Calculated properties

Calculations on Pt<sub>2</sub>Ni<sub>2</sub>Co (space group #5) with r²SCAN yield a density of states within about 0.4 eV of the Fermi level of 0.997 states/eV per atom, a spin polarisation near the Fermi level of -66.19 % and a largest spin moment on one atom of 2.113 μB.

Calculations on La2Co2Cu (space group Immm) with r²SCAN yield a field gradient Vzz (La) of 9.88 ×10²¹ V/m², a field gradient's asymmetry (La) of 0.59, a quadrupole coupling size (La) of 49.2 MHz, a highest NQR line (La) of 10.2 MHz, a field gradient Vzz (Co) of -2.78 ×10²¹ V/m² and a field gradient's asymmetry (Co) of 0.50.

With r²SCAN, we obtain for an isolated P solute atom in fcc palladium (remark: it replaces Pd) a heat of solution from its element of -0.64 eV, a heat of solution at saturation of 1.67 eV and a change of volume of -3.3 Å³ per solute atom.

With HSE06, we obtain for cadmium sulphide (space group #186) a theoretical band gap with spin-orbit coupling of 2.19 eV. When CdS (phase not stated) is measured, the band gap is 2.4 eV (bulk crystal).

Calculations on ZnCd<sub>2</sub>MgSO<sub>3</sub> (space group #6) (+0.8% uniaxial strain along [010]) with HSE06 yield a lattice constant a of 5.631 Å, a lattice constant b of 3.621 Å, a lattice constant c of 6.222 Å, a density of 5.165 g/cm³, a mean distance to the nearest neighbour of 2.079 Å and a shortest distance from Mg to its first shell of neighbours of 1.989 Å.

With r²SCAN, we obtain for AlNb<sub>5</sub>As<sub>2</sub> (space group #140) (remark: metallic, and in good metals electrons carry most of the heat) a bulk over shear modulus of 1.81, a longitudinal sound speed of 6.36 km/s, a transverse sound speed of 3.59 km/s, a mean sound speed of 3.99 km/s, a Debye temperature of 465 K and a minimum lattice thermal conductivity of 1.2 W/(m K).

With r²SCAN+rVV10, we obtain for P-3m1 SiTe2(01-11) on I4/mmm Hf3Te2(001) a work of separation of 0.36 J/m², a shortest distance across of 3.83 Å and a contact potential of 0.72 eV.

With r²SCAN, we obtain for potassium tetrahydridozincate (space group #62) a hole mass (along a) of 1.4 m_e, a hole mass (along b) of 2.6 m_e and a hole mass (along c) of 4.5 m_e.

With PET-OMat-S (machine-learned potential), we obtain for Fe2TeSeS2 (space group Pm) a lowest optical phonon at the zone centre (negative if imaginary) of 139.8 cm⁻¹.

Calculations on Cs<sub>4</sub>UO<sub>10</sub>P<sub>2</sub> (space group #137) with r²SCAN yield a volume of 19.5 Å³ per atom.

With r²SCAN+rVV10 shifted to the HSE06 gap, we obtain for Gd<sub>2</sub>GeCl<sub>2</sub> (space group #164) a theoretical onset above band gap of 0.36 eV, an onset of direct absorption at 10 per μm of 0.92 eV, a direct absorption at 589 nm of 21 per μm and an efficiency of an ideal solar cell 0.5 μm thick by direct absorption of 9.8 %.

With r²SCAN, we obtain for IrNi<sub>4</sub>La<sub>2</sub>Sb<sub>3</sub> (space group #115) an electrons per atom (filled shells, La 5d) of 2.3, a band centre from the Fermi level (filled shells, La 5d) of -2.71 eV, an electrons per atom (filled shells, La 4f) of 0.2, a band centre from the Fermi level (filled shells, La 4f) of -1.92 eV, an electrons per atom (filled shells, Ni 3d) of 8.9 and a band centre from the Fermi level (filled shells, Ni 3d) of -1.96 eV.

With r²SCAN, we obtain for Nb2VZn (space group P4/mmm) a plasma frequency of 4.70 eV, a rms Fermi velocity of 3.95 ×10⁵ m/s, a resistivity times mean free path of 9.22 ×10⁻¹⁶ Ω m², a lowest plasma frequency of 4.31 eV, a highest plasma frequency of 4.88 eV and a resistivity times mean free path along best axis of 8.31 ×10⁻¹⁶ Ω m².

With r²SCAN, we obtain for Al<sub>2</sub>MnSe<sub>2</sub>S<sub>2</sub> (space group #5) a field gradient Vzz (S) of -7.26 ×10²¹ V/m², a field gradient's asymmetry (S) of 0.55, a quadrupole coupling size (S) of 12.2 MHz and a highest NQR line (S) of 6.39 MHz.

With r²SCAN, we obtain for MgCu<sub>2</sub>K<sub>3</sub>Cl<sub>9</sub> (space group #164) an energy above hull of 49 meV/atom, a cohesive energy of 3.19 eV/atom and a density of 2.81 g/cm³.

With LDA, we obtain for Cd substituting for Ga (site 2 of 4) in Ga4Al4AsSb7 (space group Cm) (25% Cd) a theoretical gap between filled and empty levels of 0.000 eV.

With r²SCAN, we obtain for SrNa<sub>6</sub>Br<sub>8</sub> (space group #225) a lattice thermal conductivity in its best direction at 300 K by the Boltzmann equation in r2SCAN of 0.97 W/(m K).

With r²SCAN+rVV10 with HSE06 band edges, we obtain for a substitutional C impurity at the P site in In<sub>4</sub>HgP<sub>4</sub>S (space group #160) (site 3a at 0 0 0.25, in the growth that favours it most) a formation energy with Fermi level in mid gap of 3.02 eV.

With r²SCAN with HSE06 band edges, we obtain for Ti on the As site in titanium pyroarsenate (space group #15) (in the growth that favours it most) a formation energy with Fermi level at valence band top (charge 0) of 2.69 eV and a formation energy with Fermi level at valence band top (charge -1) of 3.78 eV.

Calculations on Ca<sub>2</sub>O<sub>2</sub>F<sub>2</sub> (space group #12) (at 300 K) with r²SCAN yield a lattice thermal conductivity within one 100 nm grain (a) of 7.7 W/(m K), a lattice thermal conductivity within one 100 nm grain (b) of 7.3 W/(m K) and a lattice thermal conductivity within one 100 nm grain (c) of 6.8 W/(m K).

Calculations on RhPt<sub>2</sub>MgO<sub>6</sub> (space group #65) with r²SCAN yield a mean spins with what they induce (Rh) of 0.38 μB.

With optB86b-vdW, we obtain for YbPO4 (space group I41/amd) a theoretical band gap of 0.00 eV.

With HSE06, we obtain for lithium aluminum oxide (space group #122) a theoretical band gap of 6.96 eV.

With r²SCAN, we obtain for AuSn2As (space group R-3m) a plasma frequency of 7.19 eV, a rms Fermi velocity of 12.7 ×10⁵ m/s, a resistivity times mean free path of 12.6 ×10⁻¹⁶ Ω m², a lowest plasma frequency of 7.08 eV, a highest plasma frequency of 7.40 eV and a resistivity times mean free path along best axis of 12.1 ×10⁻¹⁶ Ω m².